DFT results

## C20H24N4O8 (P-1)
r²SCAN+rVV10 results
energy above the hull (EAH): 167 meV per atom
cohesive energy: 4.88 eV/atom
density: 1.50 g/cm3